DFT results

compound	symmetry	theory	result
monoclinic PtNi7Si8	Cm, No. 8	MACE-MPA-0 (machine-learned potential)	cell volume 401.0 Å³; number of atoms in the cell 32; volume per atom 12.53 Å³
orthorhombic ordered In0.5Ga0.5Se	I222, No. 23	MACE-MPA-0 (machine-learned potential)	cell volume (16 atoms) 427.8 Å³; volume per atom 26.74 Å³
orthorhombic Zn3Si	Cmmm, No. 65	DFT (r2SCAN)	cell volume (8 atoms) 116.7 Å³
Ta3PtB4	Pmmm	PET-OMat-S (machine-learned potential)	cell volume (8 atoms) 89.03 Å³
cubic TiAl7	Fm-3m, No. 225	DFT (r2SCAN)	cell volume 507.5 Å³; number of atoms in the cell 32; volume per atom 15.86 Å³
trigonal ordered In0.5Ga0.5N	P3m1, No. 156	GFN1-xTB (tight binding)	cell volume (4 atoms) 59.92 Å³
tetragonal ordered InP0.4As0.6	I-4m2, No. 119	WC	cell volume 548.7 Å³; number of atoms in the cell 20
monoclinic SnWO5	Pm, No. 6	DFT (LDA)	cell volume 90.53 Å³; number of formula units Z 1; volume per atom 12.93 Å³
tetragonal Zr2TiSn	P4/mmm, No. 123	DFT (LDA)	cell volume 77.90 Å³; number of atoms in the cell 4
rhombohedral CaZrN2	R-3m, No. 166	DFT (r2SCAN)	cell volume (hexagonal axes, 12 atoms) 159.3 Å³
rock salt potassium bromide	-	DFT (r2SCAN)	cell volume (Z = 4) 288.7 Å³; volume per atom 36.09 Å³
NaAu3HfTe4	P-43m	MS2	cell volume (9 atoms) 270.8 Å³
RbGaBr3	P21/c	r2SCAN+rVV10	cell volume (Z = 4) 696.8 Å³
orthorhombic Hf2Pd2SiGe3	Amm2, No. 38	hybrid DFT (HSE06)	cell volume (16 atoms) 273.4 Å³
tetragonal AgNi2SbTe4	I-42m, No. 121	SevenNet-l3i5 (machine-learned potential)	cell volume 451.6 Å³; number of atoms in the cell 16
tetragonal LaNiCuSi2	P4/nmm, No. 129	SevenNet-0 (machine-learned potential)	cell volume 166.2 Å³; number of atoms in the cell 10; volume per atom 16.62 Å³